DFT results

CsRbHfBr6 (space group No. 163) was studied in r2SCAN+rVV10, where its hull distance equals 102 meV atom⁻¹, its cohesive energy equals 3.70 eV per atom, its theoretical density equals 3.95 g/cc and its DFT+SOC formation energy equals -1.788 eV per atom.
Sr2TeAt2 (space group P-3m1) was studied in r2SCAN+rVV10, where its hull distance equals 2 meV atom⁻¹, its theoretical density equals 5.51 g/cc and its DFT+SOC formation energy equals -1.723 eV per atom.
C11H16Cl2N2O2Zn (space group P-1) was studied in r2SCAN+rVV10, where its hull distance equals 166 meV atom⁻¹, its cohesive energy equals 4.50 eV per atom and its theoretical density equals 1.78 g/cc.
In the lab, Ca2Al2SiO7 (P-421m) shows a density of 3.04 g/cm³. Within r2SCAN, gehlenite Ca2Al2SiO7 is found to have a hull distance of 23 meV atom⁻¹, a cohesive energy of 6.29 eV per atom and a theoretical density of 3.07 g/cc.
KSrNb2O6F (space group No. 71) was studied in r2SCAN, where its hull distance equals 1 meV atom⁻¹, its cohesive energy equals 6.16 eV per atom and its theoretical density equals 4.27 g/cc.
AcGaIrO6 (space group No. 149) was studied in r2SCAN, where its hull distance equals 0.0 meV atom⁻¹, its cohesive energy equals 5.37 eV per atom, its theoretical density equals 7.79 g/cc and its DFT+SOC formation energy equals -1.990 eV per atom.
Within r2SCAN, KBaRhO3 (space group No. 12) is found to have a hull distance of 27 meV atom⁻¹, a cohesive energy of 4.55 eV per atom and a theoretical density of 5.18 g/cc.
MnAt2O6 (space group P21) was studied in r2SCAN+U, where its hull distance equals 31 meV atom⁻¹, its theoretical density equals 7.21 g/cc and its DFT+SOC formation energy equals -0.736 eV per atom.
Within r2SCAN+U, Cu2NiTaO6 (space group No. 1) is found to have a hull distance of 85 meV atom⁻¹, a theoretical density of 7.43 g/cc and a DFT+SOC formation energy of -1.643 eV per atom.
Cs5PTe (space group No. 123) was studied in r2SCAN+rVV10, where its hull distance equals 0.0 meV atom⁻¹, its cohesive energy equals 2.17 eV per atom, its theoretical density equals 4.22 g/cc and its DFT+SOC formation energy equals -0.751 eV per atom.
Within r2SCAN, Ag2TiF6 (space group P-31m) is found to have a hull distance of 0.0 meV atom⁻¹, a cohesive energy of 4.35 eV per atom and a theoretical density of 4.83 g/cc.
Within r2SCAN+rVV10, KUSe2Cl (space group No. 11) is found to have a hull distance of 49 meV atom⁻¹, a cohesive energy of 4.51 eV per atom, a theoretical density of 4.96 g/cc and a DFT+SOC formation energy of -1.775 eV per atom.
Cs3Sn2I4Br3 (space group Imm2) was studied in r2SCAN+rVV10, where its hull distance equals 20 meV atom⁻¹, its cohesive energy equals 2.92 eV per atom, its theoretical density equals 4.25 g/cc and its DFT+SOC formation energy equals -1.283 eV per atom.
C10H8Br2N2Pd (space group C2/c) was studied in r2SCAN+rVV10, where its hull distance equals 240 meV atom⁻¹, its cohesive energy equals 4.98 eV per atom and its theoretical density equals 2.66 g/cc.
RbYIn2Cl6 (space group No. 146) was studied in r2SCAN+rVV10, where its hull distance equals 57 meV atom⁻¹, its cohesive energy equals 3.76 eV per atom and its theoretical density equals 3.25 g/cc.
CeGdH2Cl4 (space group No. 187) was studied in r2SCAN+rVV10, where its hull distance equals 14 meV atom⁻¹, its cohesive energy equals 4.39 eV per atom and its theoretical density equals 4.36 g/cc.
Within r2SCAN+U, α-Li3VF6 is found to have a hull distance of 0.0 meV atom⁻¹ and a theoretical density of 3.07 g/cc.
CsMn2F6 (space group No. 74) was studied in r2SCAN+U, where its hull distance equals 0.0 meV atom⁻¹ and its theoretical density equals 3.97 g/cc.
Within r2SCAN+rVV10, InSbS3 (space group No. 62) is found to have a hull distance of 0.0 meV atom⁻¹, a cohesive energy of 3.49 eV per atom, a theoretical density of 4.67 g/cc and a DFT+SOC formation energy of -0.551 eV per atom.
RbTlCaCl6 (space group P312) was studied in r2SCAN+rVV10, where its hull distance equals 27 meV atom⁻¹, its cohesive energy equals 3.35 eV per atom, its theoretical density equals 3.12 g/cc and its DFT+SOC formation energy equals -1.863 eV per atom.
Within r2SCAN+rVV10, KTlB2Cl8 (space group No. 148) is found to have a hull distance of 0.0 meV atom⁻¹, a cohesive energy of 3.61 eV per atom, a theoretical density of 3.03 g/cc and a DFT+SOC formation energy of -1.391 eV per atom.
Mn3GeO4 (space group Pmn21) was studied in r2SCAN+U, where its hull distance equals 177 meV atom⁻¹ and its theoretical density equals 4.53 g/cc.
Within r2SCAN+rVV10, OsBr2F2 (space group No. 65) is found to have a hull distance of 0.0 meV atom⁻¹, a cohesive energy of 3.76 eV per atom, a theoretical density of 6.57 g/cc and a DFT+SOC formation energy of -1.094 eV per atom.
C13H18ClNO2 (space group No. 2) was studied in r2SCAN+rVV10, where its hull distance equals 156 meV atom⁻¹, its cohesive energy equals 4.64 eV per atom and its theoretical density equals 1.41 g/cc.
Sr4AsPBr2 (space group No. 10) was studied in r2SCAN+rVV10, where its hull distance equals 1 meV atom⁻¹, its cohesive energy equals 4.01 eV per atom and its theoretical density equals 4.01 g/cc.
Within r2SCAN+rVV10, YAlS3 (space group No. 40) is found to have a hull distance of 65 meV atom⁻¹, a cohesive energy of 5.26 eV per atom and a theoretical density of 2.78 g/cc.
Within r2SCAN, Cs2SrHgF6 (space group No. 225) is found to have a hull distance of 25 meV atom⁻¹, a cohesive energy of 3.82 eV per atom, a theoretical density of 5.44 g/cc and a DFT+SOC formation energy of -2.928 eV per atom.
Within r2SCAN, AgCmS2 (space group No. 14) is found to have a hull distance of 10 meV atom⁻¹, a cohesive energy of 4.60 eV per atom, a theoretical density of 8.15 g/cc, a M_tot of 0.00 μB per formula unit and a DFT+SOC formation energy of -1.438 eV per atom.
Within r2SCAN, LiAcW2O8 (space group P-1) is found to have a hull distance of 0.0 meV atom⁻¹, a cohesive energy of 6.40 eV per atom, a theoretical density of 7.21 g/cc and a DFT+SOC formation energy of -2.744 eV per atom.
Within r2SCAN, Sr3CrN3 (space group No. 63) is found to have a hull distance of 65 meV atom⁻¹, a cohesive energy of 4.24 eV per atom and a theoretical density of 4.65 g/cc.
Within r2SCAN+rVV10, TbDyAg2Te4 (space group No. 35) (remark: 4f levels left out) is found to have a hull distance of 0.0 meV atom⁻¹, a theoretical density of 7.46 g/cc and a DFT+SOC formation energy of -1.067 eV per atom.
Within r2SCAN+rVV10, C17H11FN4O3S2 (space group No. 2) is found to have a hull distance of 365 meV atom⁻¹, a cohesive energy of 5.12 eV per atom and a theoretical density of 1.62 g/cc.